Computed values

Formula  Symmetry  Theory  Result
Ta2Nb3Al  Cmmm  r2SCAN  N(EF) including spin-orbit coupling 1.03 per eV per atom; E_coh with spin-orbit coupling 6.39 eV atom⁻¹
orthorhombic AgAuLa2  Pmc21  r2SCAN  N(EF) including spin-orbit coupling 0.62 per eV per atom
orthorhombic Al2Hf3Ti3  Pmmm  r2SCAN  N(EF) including spin-orbit coupling 0.88 per eV per atom; E_coh with spin-orbit coupling 5.14 eV atom⁻¹
cubic CuIr7  Fm-3m  r2SCAN  N(EF) including spin-orbit coupling 1.14 per eV per atom; E_coh with spin-orbit coupling 6.01 eV atom⁻¹
NpFe2Ge2  C2/m  r2SCAN  N(EF) including spin-orbit coupling 0.55 per eV per atom
sudburyite (palladium monoantimonide)  P63/mmc  r2SCAN  N(EF) including spin-orbit coupling 0.41 per eV per atom
orthorhombic Ni3Rh3Ta2  Pmmm  r2SCAN  N(EF) including spin-orbit coupling 0.53 per eV per atom; E_coh with spin-orbit coupling 6.06 eV atom⁻¹
monoclinic AmO6OsSr2  P21/c  r2SCAN  N(EF) including spin-orbit coupling 0.18 per eV per atom
Au4InSb  Cm  r2SCAN  N(EF) including spin-orbit coupling 0.27 per eV per atom
cubic CHgTh3  Pm-3m  r2SCAN  N(EF) including spin-orbit coupling 0.66 per eV per atom
orthorhombic Ir2Ni3Sr  Cmcm  r2SCAN  N(EF) including spin-orbit coupling 0.90 per eV per atom
monoclinic BiCuSnTe3  P21/m  r2SCAN+rVV10  N(EF) including spin-orbit coupling 0.27 per eV per atom
Ba2Au7Zn12  P-6  r2SCAN  N(EF) including spin-orbit coupling 0.27 per eV per atom
tetragonal FeO6SnSr2  P4/mmm  r2SCAN+U  N(EF) including spin-orbit coupling 0.14 per eV per atom
monoclinic CCrSi2WY2  Cm  r2SCAN  N(EF) including spin-orbit coupling 0.27 per eV per atom; E_coh with spin-orbit coupling 5.74 eV atom⁻¹
orthorhombic InNb14Sn  Cmmm  r2SCAN  N(EF) including spin-orbit coupling 1.04 per eV per atom
hexagonal NiSn  P63/mmc  r2SCAN  N(EF) including spin-orbit coupling 0.48 per eV per atom
tetragonal Bi2Pd9Te  P4/mmm  r2SCAN  N(EF) including spin-orbit coupling 0.83 per eV per atom
ZrCoIr2  P4/mmm  r2SCAN  N(EF) including spin-orbit coupling 0.64 per eV per atom; E_coh with spin-orbit coupling 6.32 eV atom⁻¹
Ce2UP3  P-3m1  r2SCAN+rVV10  N(EF) including spin-orbit coupling 0.88 per eV per atom
trigonal Cu2F8Ta  P-3m1  r2SCAN+U  N(EF) including spin-orbit coupling 0.14 per eV per atom
cubic Al2FePt  Fm-3m  r2SCAN  N(EF) including spin-orbit coupling 0.31 per eV per atom; E_coh with spin-orbit coupling 4.91 eV atom⁻¹
tetragonal GaMg5Sn  P4/mmm  r2SCAN  N(EF) including spin-orbit coupling 0.26 per eV per atom
tetragonal Ga5RhU  P4/mmm  r2SCAN  N(EF) including spin-orbit coupling 0.23 per eV per atom